Calculated properties

NiSi(111) (Pnma)/NdSe(100) (Fm-3m) junction by r2SCAN+rVV10 => work of interfacial separation 2.06 J m⁻², shortest interfacial contact distance 2.39 Å, ΔΦ (NiSi relative to NdSe) 2.02 eV
Sn3GeTe4 in R3m, conduction electrons by r2SCAN + SOC (remark: The undoped crystal's own electrons and holes change the coefficient by 10 μV/K or more up to 10¹⁸ per cm³ at 300 K, up to 10¹⁹ at 600 K and up to 10²⁰ at 900 K, and the second set's often at heavier doping and lower temperature too. Those values, of which some even have their sign reversed, hang on the gap, and on giving electrons and holes the same relaxation time. r2SCAN usually makes a gap too narrow. HSE06 gives these bands a gap of 0.17 eV) => thermopower at 600 K for a doping level of 1e+18 cm⁻³ 53 μV K⁻¹, thermopower at 600 K for a doping level of 1e+19 cm⁻³ -192 μV K⁻¹, thermopower at 600 K for a doping level of 1e+20 cm⁻³ -169 μV K⁻¹, thermopower at 600 K for a doping level of 1e+21 cm⁻³ -101 μV K⁻¹
SrWON2 in P1, tungsten vacancy (V_W), site at 0.64 0.62 0.11, multiplicity 1, Wyckoff letter a by r2SCAN with HSE06 band edges (remark: further charges may be stable) => zero-phonon transition energy for hole capture by the q = -2 defect 1.08 eV, dFC (hole capture, initial charge state -2) 0.29 eV, average phonon energy for hole capture in charge state -2 58 meV, emission maximum assuming radiative hole capture by a center of charge -2 0.79 eV
Sr5CaO6 (131) in C2/m, outermost layer Sr5CaO6, subsurface Sr5CaO6 by DFT-r2SCAN => occupied surface-state energy relative to the VBM 0.24 eV, E_CBM − ESS (lowest unoccupied surface state) 0.57 eV, azimuthally averaged tensile surface stress 1.7 N/m
Sc3HfCu2 (110) in P4/mmm, 9.0 Å slab by HSEsol+SOC (remark: doubtful: it includes the strain energy of another functional's geometry) => specific surface energy 1.45 J m⁻²
TiPt2Se5Te in Cm by r2SCAN+rVV10 (remark: doubtful: the gap is so narrow that the bands may be inverted) => harmonic average of the effective mass of holes over crystal directions 0.657 m₀
MgZn3O4 in Cm by a calculation of effective masses (r2SCAN on HSE06's structure, without spin-orbit coupling) => energy separation between the CBM and the opposite-spin conduction band edge 0.00 eV, interband spacing to the next-higher band at the electron band edge 4.47 eV, smallest separation ΔE_min to the next band for near-edge hole states 0.00 eV, hole effective mass in the lightest direction 1.43 m₀, hole effective mass in the heaviest direction 4.60 m₀, energy separation between the VBM and the opposite-spin valence band edge 0.00 eV
LaO(O2) in Cmcm by DFT-r2SCAN => calculated smallest valence-to-conduction band separation at the same k-point 0.87 eV
Sn2SiGe2 (100) in C2/m, 9.4 Å slab by vdW-DF-cx (remark: doubtful) => density of states N(E) averaged over approximately EF ± 0.2 eV 0.565 states/eV per atom
RaZnCm2S5 in I4/mcm by DFT-r2SCAN => number of 3d electrons per zinc atom in filled states 10, VBM-referenced center of mass of the occupied Zn 3d partial DOS -6.64 eV, Cm 6d PDOS per atom integrated over occupied states 1.9, Cm 5f PDOS per atom integrated over occupied states 7.1, centre of the filled Cm 5f band with respect to the valence band maximum -2.68 eV, number of 3p electrons per sulfur atom in filled states 4.9
Th2Ga in I4/mcm by DFT-r2SCAN => calculated band gap including spin-orbit coupling 0.00 eV
PdPtAgGa in I4/mmm, -1% biaxial strain parallel to (001) by DFT-r2SCAN => lowest optical phonon frequency at Γ (imaginary shown as negative) 78.36 1/cm
Cs2AuCuTe2 in C2/m by SOGGA (remark: doubtful) => harmonic average of the effective mass of holes over crystal directions 0.467 m₀
cubic calcium metatantalate (100) by DFT-r2SCAN (remark: the crystal distorts in a learned potential) => semilocal electron affinity χ = E_vac − EC 4.01 eV, surface ionisation potential from a semi-local functional 7.00 eV
TiSnO4 in Cm by DFT-r2SCAN => Fröhlich α (electrons) 2.69, polaron binding energy for electrons 215 meV, electron polaron effective mass 2.4 m₀, hole–LO-phonon Fröhlich coupling αh 2.89, binding energy of the hole polaron 232 meV, polaron-renormalized hole effective mass 3.1 m₀
Ta2Te5 in P2_1/m by r2SCAN+rVV10 => ΔHf -0.34 eV/atom
vacancy-ordered double perovskite Rb2MoBr6 by r2SCAN+U+rVV10 => ΔHf -1.33 eV/atom
Sc3Ti2TaN6 in C2/m by DFT-r2SCAN => ε′(633 nm) -5.6, ε″(633 nm) 3.5
SrCu4As2 in R-3m by r2SCAN + SOC (remark: The undoped crystal's own electrons and holes change the coefficient by 10 μV/K or more up to 10²¹ per cm³ at 300 K, up to 10²¹ at 600 K and up to 10²¹ at 900 K, and the second set's often at heavier doping and lower temperature too. Those values, of which some even have their sign reversed, hang on the overlap, and on giving electrons and holes the same relaxation time. r2SCAN can close a real gap. HSE06 gives these bands no gap) => σ/τ (undoped, 300 K) 170 ×10¹⁸ per Ω m s, σ/τ (undoped, 600 K) 170 ×10¹⁸ per Ω m s, σ/τ (undoped, 900 K) 170 ×10¹⁸ per Ω m s
CsK3Na2Sb2 in P3m1 by r2SCAN+rVV10 => hole effective mass in the ab plane 2.1 m₀, mh* along c 5.2 m₀
AgGaTeSe in Cc, conduction electrons by r2SCAN + SOC (remark: The undoped crystal's own electrons and holes change the coefficient by 10 μV/K or more up to 10¹⁸ per cm³ at 900 K, and the second set's often at heavier doping and lower temperature too. Those values hang on the gap, and on giving electrons and holes the same relaxation time. r2SCAN usually makes a gap too narrow. HSE06 gives these bands a gap of 1.20 eV) => thermopower at room temperature for a doping level of 1e+18 cm⁻³ -196 μV K⁻¹, thermopower at room temperature for a doping level of 1e+19 cm⁻³ -64 μV K⁻¹
CuInTi4Se8 in R3m by DFT-r2SCAN => hole effective mass in the ab plane 6.6 m₀, mh* along c 15 m₀
Y3NiAlS7 in P6_3, at a temperature of 300 K by DFT-r2SCAN => median mean free path of heat carriers 37 nm, thermal-conductivity-weighted median phonon group velocity 2.8 km/s, median phonon scattering time for heat-carrying modes 10 ps
double-layer SnS by r2SCAN+rVV10 (remark: this method failed a lab check: normal stiffness) => interlayer normal stiffness 86.8 GPa/nm
silver aluminum diselenide in P4_2/m by r2SCAN+rVV10 shifted to the HSE06 gap => E_onset (direct absorption, α = 1/μm) 3.77 eV, calculated absorption onset energy minus bandgap 0.51 eV, E_onset (direct absorption, α = 10/μm) 4.29 eV, absorption coefficient at 589 nm from direct transitions 0.00 per μm, ideal solar cell efficiency η (thickness L = 0.5 μm, direct absorption) 0.3 %
Pd13Si2 (212) in P-1 by DFT-r2SCAN => specific surface energy 1.46 J m⁻²
bismuth sulfide iodide in P3m1 by r2SCAN+D3(BJ) => lowest optical phonon frequency at Γ (imaginary shown as negative) 63.20 1/cm
YPt3P in P4mm, -1% biaxial strain in the (001) plane by HSEsol => lowest optical phonon frequency at Γ (imaginary shown as negative) 83.41 1/cm
Cu3RuF8 in C2 by DFT-r2SCAN => ΔHf -1.66 eV/atom
RuGa2Al6 in P-62m by DFT-r2SCAN => ΔHf -0.20 eV/atom
C24H24MnN6O10 in P-1 by DFT-HSE06 => calculated smallest valence-to-conduction band separation at the same k-point 3.41 eV
alpha-quartz silicon dioxide, carbon-carbon pair (C_Si–C_Si) by DFT-HSE06 => binding energy of the complex (p-type limit, EF = Ev, > 0 is attractive) 0.33 eV